| formula | symmetry | theory | remark | result |
|---|---|---|---|---|
| monoclinic Ge₂Nb₂O₇ | C2/m | DFT-HSE06 | - | cell volume 283.8 Å³; number of atoms in the cell 22 |
| trigonal CoCuSnBi | P3m1 | DFT-r2SCAN | - | unit-cell volume 74.70 Å³; number of atoms in the cell 4 |
| monoclinic RuPtRh₂Al₈ | C2/m | PET-OMat-S (machine-learned potential) | - | conventional cell volume 413.0 Å³; number of atoms in the cell 24 |
| orthorhombic CsErZnTe₃ | Cmcm | PBE+D3 | - | unit-cell volume (Z = 4) 831.6 Å³ |
| triclinic C₁₀H₁₀N₈Ni | P-1 | r2SCAN+rVV10 | - | cell volume V 593.9 Å³; number of formula units Z 2 |
| cubic Zn₄SeS₃ | P-43m | DFT-r2SCAN | - | conventional cell volume 162.7 Å³; number of formula units Z 1; volume per atom 20.34 Å³ |
| cubic Rb₃PoF | Pm-3m | B1WC | - | unit-cell volume 169.3 Å³; number of formula units Z 1; volume per atom 33.87 Å³ |
| tetragonal La₃Zn₂ | I4/mmm | DFT-PBEsol | - | cell volume V (10 atoms) 268.0 Å³ |
| rock-salt tin selenide | Fm-3m | vdW-DF-cx | - | volume of the conventional unit cell (8 atoms) 219.8 Å³; volume per atom 27.47 Å³ |
| Ba2Y2O5 | P21/c | SevenNet-l3i5 (machine-learned potential) | doubtful: the cell's symmetry or starting geometry may have kept it from a lower structure | unit cell volume (Z = 2) 463.3 Å³; volume per atom 25.74 Å³ |
| monoclinic MgMnMo₂O₈ | P2 | DFT-HSE06 | - | cell volume 133.9 Å³; number of formula units Z 1 |
| Ca2Ni3CuSi2 | P3m1 | DFT-PBEsol | - | conventional cell volume 133.4 Å³; number of atoms in the cell 8 |
| ordered Hf₀.₅Zr₀.₅O₂ | P2₁/m | DFT-PBEsol | - | unit-cell volume (12 atoms) 131.3 Å³ |
| Ta2O5 | Cmmm | SCAN+rVV10 | - | conventional cell volume (14 atoms) 191.5 Å³ |
| tetragonal CsRb₂In₉ | I-4m2 | DFT-r2SCAN | - | unit-cell volume 848.9 Å³; number of atoms in the cell 24 |
| trigonal ordered HfSe₀.₅S₁.₅ | P-3m1 | PET-OMat-S+D3(BJ) (machine-learned potential) | - | volume of the unit cell 268.1 Å³; number of atoms in the cell 12 |
| As2Te3 | C2/m | r2SCAN+D3(BJ) | - | unit cell volume 281.2 Å³; number of formula units Z 2; volume per atom 28.12 Å³ |
| cubic Ta₇Ni | Im-3m | EAM (force field) | - | cell volume V 275.2 Å³; number of formula units Z 2 |
| tetragonal RuPdGa₂ | P4/mmm | PET-MAD-S 1.6 (machine-learned potential) | - | unit-cell volume (Z = 1) 55.13 Å³; volume per atom 13.78 Å³ |
| trigonal KAsS₂ | P-3m1 | DFT-HSE06 | - | unit cell volume (Z = 1) 91.80 Å³ |
| orthorhombic Zr₃Ti₃C₂N₄ | Pmm2 | PET-OMAD-S (machine-learned potential) | - | volume of the unit cell (12 atoms) 130.1 Å³; volume per atom 10.84 Å³ |
| In2S2Te | R3m | DFT (LDA) | - | volume of the conventional unit cell (hexagonal axes, 15 atoms) 357.0 Å³ |
| alpha-tin | Fd-3m | DFT (LDA) | - | unit-cell volume (8 atoms) 274.1 Å³ |
| CsNaH2 | P4/nmm | DFT-r2SCAN | - | conventional cell volume 180.4 Å³; number of formula units Z 2 |
| rhombohedral Ga₅Al₂NAs₆ | R3m | DFT-r2SCAN | - | unit-cell volume (hexagonal axes) 888.3 Å³; number of atoms in the cell 42 |
| tetragonal CsK₃Cl₈F₄ | I4/mmm | DFT-HSE06 | - | unit cell volume 858.3 Å³; number of atoms in the cell 32 |
| tetragonal TbPd₂PtB | P4mm | DFT-r2SCAN | - | cell volume V (5 atoms) 78.70 Å³; volume per atom 15.74 Å³ |
| trigonal RbCdSbCl₆ | P312 | DFT-r2SCAN | - | conventional cell volume (9 atoms) 298.0 Å³ |
| orthorhombic TaW₂MoP₄ | Amm2 | DFT-PBEsol | - | volume of the unit cell (Z = 2) 232.0 Å³ |
| TiGa3N4 | Pm-3m | LAK | - | unit cell volume (8 atoms) 78.98 Å³ |
| monoclinic AgSn | P2₁/m | DFT (LDA) | - | conventional cell volume (4 atoms) 83.44 Å³ |
| CaAs | F-43m | DFT-r2SCAN | - | unit cell volume 302.4 Å³; number of formula units Z 4 |